compound; symmetry; method; calculated minimum direct band gap [eV]; lab value
BiNaO₆Ti₂; #12; LDA; 2.817; Na0.5Bi0.5TiO3 (alloy, R3c): optical gap 3.03 eV (ceramic, UV-visible)
AsCs₂SbZn₂; #187; HSE06; 0.335; -